{"compound": "Rb2As3", "space_group": "No. 69", "method": "r2SCAN+rVV10", "volume of the unit cell (Z = 8) [Å³]": 1379}